PdK₂BrCl₃ (Amm2, no. 38)
functional: PET-MAD-S 1.6 (machine-learned potential)
unit-cell volume (Z = 2): 422.8 Å³
volume per atom: 30.20 Å³

V₂TiC₂ (Immm, no. 71)
functional: r2SCAN
unit-cell volume (Z = 2): 110.5 Å³

HfAg₂Cl₆ (R3̄, no. 148)
functional: PET-MAD-S 1.6+D3(BJ) (machine-learned potential)
unit-cell volume (hexagonal axes, Z = 3): 655.0 Å³

ZnRbSb (P6₃/mmc, no. 194)
functional: r²SCAN+rVV10
unit-cell volume: 197.5 Å³
number of atoms in the cell: 6

Ga₃Al₅Fe₆ (Pm, no. 6)
functional: r2SCAN
remark: doubtful
unit-cell volume: 190.6 Å³
number of formula units Z: 1

Th3P4-type La₃Se₄
functional: r2SCAN
unit-cell volume: 754.6 Å³
number of atoms in the cell: 28
volume per atom: 26.95 Å³

Sr2Ca2Co3FeO12 (Pm)
functional: r²SCAN+U
unit-cell volume (Z = 2): 443.6 Å³
volume per atom: 11.09 Å³

IrV₂ (I4/mmm, no. 139)
functional: LDA
unit-cell volume (6 atoms): 77.57 Å³

Ta2W2Cu (C2/m)
functional: EAM (force field)
unit-cell volume: 160.5 Å³
number of formula units Z: 2

beta-MgSO₄
functional: r2SCAN
unit-cell volume (Z = 4): 271.2 Å³

ZrW2HfSi4 (Pm)
functional: SevenNet-l3i5 (machine-learned potential)
remark: doubtful: it relaxed to a cell whose proportions differ from the given one's by over 8%
unit-cell volume (8 atoms): 125.0 Å³

Mg₂STe (Cm, no. 8)
functional: SevenNet-l3i5 (machine-learned potential)
unit-cell volume: 453.6 Å³
number of formula units Z: 4